Simulation summary

* Hg5S3Te2 in I-4m2, tetragonal: DFT-PBEsol volume of the conventional unit cell 575.5 Å³, number of atoms in the cell 20
* Cd2Hg3Te5 in R3m, rhombohedral: DFT-HSE06 volume of the conventional unit cell (hexagonal axes) 1060 Å³, number of formula units Z 3
* LiAl2Br6Cl in P21, monoclinic: r2SCAN+rVV10 volume of the conventional unit cell 666.6 Å³, number of formula units Z 2
* Pd in Fm-3m: WC volume of the conventional unit cell (4 atoms) 58.89 Å³
* Li2YLuSeS3 in Pm, monoclinic: PET-OMat-S+D3(BJ) (machine-learned potential) volume of the conventional unit cell 156.4 Å³, number of formula units Z 1, volume per atom 19.55 Å³
* In3GaN4 in P3m1, trigonal: PBEsol+D3(BJ) volume of the conventional unit cell 113.9 Å³, number of formula units Z 1
* TlLaMo2O8 in I-4: DFT-HSE06 volume of the conventional unit cell (24 atoms) 372.5 Å³, volume per atom 15.52 Å³
* TiSe (titanium(II) selenide) in Pnma, orthorhombic: DFT-HSE06 volume of the conventional unit cell 137.6 Å³, number of atoms in the cell 8
* NbNi in P4/mmm: AM05 volume of the conventional unit cell (2 atoms) 27.78 Å³
* NaCl·H2O in Pmma, orthorhombic: r2SCAN+rVV10 volume of the conventional unit cell (10 atoms) 137.0 Å³
* KBaI3 in Pnma, orthorhombic: DFT-PBE volume of the conventional unit cell 1022 Å³, number of atoms in the cell 20, volume per atom 51.12 Å³
* HfZrNi4Si4 in Cmmm, orthorhombic: DFT-PBEsol volume of the conventional unit cell (20 atoms) 266.4 Å³
* LaCoPb2Si in Fmm2, orthorhombic: DFT-HSE06 volume of the conventional unit cell 451.0 Å³, number of atoms in the cell 20
* PbBi2HfO6 in R3, rhombohedral: DFT (LDA) volume of the conventional unit cell (hexagonal axes, 30 atoms) 449.0 Å³
* Ru2CuAl6 in C2/c, monoclinic: r2SCAN+SOC volume of the conventional unit cell 591.4 Å³, number of formula units Z 4, volume per atom 16.43 Å³
* Bi4Se5Te in C2/m: PET-OMat-S+D3(BJ) (machine-learned potential) volume of the conventional unit cell (20 atoms) 585.1 Å³
* NaInO2 (sodium indate) in R-3m, rhombohedral: DFT-r2SCAN volume of the conventional unit cell (hexagonal axes, 12 atoms) 148.0 Å³
* Ca3Mg2AgPb3 in P-6m2, hexagonal: DFT-r2SCAN volume of the conventional unit cell (9 atoms) 249.2 Å³
* CsNaSnI6 in P312, trigonal: r2SCAN+rVV10 volume of the conventional unit cell (Z = 1) 438.8 Å³
* C6H3Cl3 in C2/c, monoclinic: PET-OMAD-S+D3(BJ) (machine-learned potential) volume of the conventional unit cell 661.1 Å³, number of formula units Z 4, volume per atom 13.77 Å³
* shandite-type Pd3Tl2S2: DFT-r2SCAN volume of the conventional unit cell (hexagonal axes) 424.4 Å³, number of formula units Z 3, volume per atom 20.21 Å³
* SmO(OH) in P63mc, hexagonal: vdW-DF-cx volume of the conventional unit cell (Z = 2) 90.48 Å³
* CsRb2TlCl4 in I4/mmm, tetragonal: DFT-r2SCAN volume of the conventional unit cell (Z = 2) 594.7 Å³, volume per atom 37.17 Å³
* Cu2CdGeTe4 in I-42m: HISS volume of the conventional unit cell (Z = 2) 456.4 Å³
* CdAg2I4 in I-42m, tetragonal: PET-MAD-S 1.6 (machine-learned potential) volume of the conventional unit cell 535.0 Å³, number of atoms in the cell 14, volume per atom 38.21 Å³
* Sn2Zn3SSe4 in Cm, monoclinic: DFT (LDA) volume of the conventional unit cell (Z = 2) 411.4 Å³
* Sc2Cu2GeSn in P3m1: DFT-r2SCAN volume of the conventional unit cell 106.2 Å³, number of formula units Z 1, volume per atom 17.70 Å³
* Pt4Cu3Al in I4/mmm: vdW-DF2 volume of the conventional unit cell (Z = 2) 245.2 Å³
* RbNa(NH2)2 in Pnma, orthorhombic: r2SCAN+rVV10 volume of the conventional unit cell 380.2 Å³, number of formula units Z 4, volume per atom 11.88 Å³
* alpha′-FeCo: EAM (force field) volume of the conventional unit cell 22.75 Å³, number of formula units Z 1
* α-lithium metaaluminate in R-3m, rhombohedral: SevenNet-0 (machine-learned potential) volume of the conventional unit cell (hexagonal axes) 99.73 Å³, number of formula units Z 3
* Sr2ZrSnO6 in Amm2: DFT-PBE (remark: doubtful) volume of the conventional unit cell 288.7 Å³, number of atoms in the cell 20, volume per atom 14.43 Å³